| Crystal | Space group | Method | Volume of the unit cell (Z = 4) [Å³] | Volume per atom [Å³] |
|---|---|---|---|---|
| Ir2Ti | Cmcm | DFT-r2SCAN | 175.2 | 14.60 |